DFT results

With DFT (r2SCAN), we obtain for SrNbWO6 [P2_1/c] a magnetic moment per formula unit of 0.00 μB.
Calculations on Nb2VRh [P4_2/mmc] with DFT (r2SCAN) yield a magnetic moment per formula unit of 0.00 μB.
Calculations on CrTiO4 [C2/m] with r²SCAN+U yield a magnetic moment per formula unit of 2.00 μB.
With r²SCAN+SOC, we obtain for VNi2Si2 [I4/mmm] (remark: another spin order may be lower) a magnetic moment per formula unit of 1.10 μB.
Calculations on Bi6ZrO12 [R-3] with hybrid DFT (HSE06) yield a magnetic moment per formula unit of 2.00 μB.
Calculations on CsMnCrI6 [C2] with r²SCAN+U yield a magnetic moment per formula unit of 8.00 μB.
Calculations on Ca2TiSiO6 [Fm-3m] with DFT (r2SCAN) yield a magnetic moment per formula unit of 0.00 μB.
Calculations on Tb3TiBi5 [P6_3/mcm] with r²SCAN+rVV10 (remark: 4f moments left out) yield a magnetic moment per formula unit of 0.00 μB.
With LAK, we obtain for HgMn6Se7 [I-4m2] (remark: another spin order may be lower) a magnetic moment per formula unit of 30.00 μB.
With DFT (r2SCAN), we obtain for La2MgNbO6 [R-3] a magnetic moment per formula unit of 0.00 μB.
With r²SCAN+rVV10, we obtain for CuHgSbSe3 [Cmc2_1] a magnetic moment per formula unit of 0.00 μB.
With DFT (r2SCAN), we obtain for V3Mn2Al [P4mm] a magnetic moment per formula unit of 2.61 μB.
With hybrid DFT (HSE06), we obtain for KCaH3 [Pnma] a magnetic moment per formula unit of 0.00 μB.
Calculations on IrIn2BiO8 [Cmmm] with vdW-DF2 (remark: other calculations of this phase find no net moment) yield a magnetic moment per formula unit of 1.60 μB.
Calculations on Ba3AlO5 [I4/mcm] with r²SCAN+rVV10 yield a magnetic moment per formula unit of 1.00 μB.
Calculations on PbMn2O4 [P-1] with r²SCAN+U+rVV10 yield a magnetic moment per formula unit of 0.00 μB.
With r²SCAN+rVV10, we obtain for ZnBe2O3 [Cmc2_1] a magnetic moment per formula unit of 0.00 μB.
Calculations on RbP3O8 [P-3] with DFT (r2SCAN) yield a magnetic moment per formula unit of 0.00 μB.
With r²SCAN+U+rVV10, we obtain for MnPuCl5 [C2/c] a magnetic moment per formula unit of 10.00 μB.
Calculations on Na3O(N3) [P4/mbm] with r²SCAN+rVV10 yield a magnetic moment per formula unit of 0.00 μB.
With DFT (r2SCAN), we obtain for Ruddlesden-Popper Sr3Fe2O6 [I4/mmm] a magnetic moment per formula unit of 0.00 μB.
Calculations on K2Ti4O9 [C2/m] with r²SCAN+U yield a magnetic moment per formula unit of 0.00 μB.
With DFT-PBE, we obtain for LaAu [Fm-3m] a magnetic moment per formula unit of 0.00 μB.
Calculations on KTlTe3 [C2/c] with r²SCAN+rVV10 yield a magnetic moment per formula unit of 0.00 μB.
With r²SCAN+D4, we obtain for GaSbTe [Pbam] a magnetic moment per formula unit of 0.00 μB.
With DFT (r2SCAN), we obtain for MnFe5CoGe [Pm] (remark: another spin order may be lower) a magnetic moment per formula unit of 17.81 μB.
With WC, we obtain for Ru3Cu2Ag [P3m1] a magnetic moment per formula unit of 0.41 μB.
With DFT (r2SCAN), we obtain for Ba3Lu4O9 [R32] a magnetic moment per formula unit of 0.00 μB.
Calculations on VPd2Cu [Fmmm] with optB86b-vdW yield a magnetic moment per formula unit of 0.00 μB.
With DFT (r2SCAN), we obtain for CrCo5 [Amm2] (remark: doubtful) a magnetic moment per formula unit of 5.72 μB.
Calculations on LaAsO [P2_1/m] with DFT (r2SCAN) yield a magnetic moment per formula unit of 0.00 μB.
With r²SCAN+rVV10, we obtain for Rb4SbBr [P4/mmm] a magnetic moment per formula unit of 0.00 μB.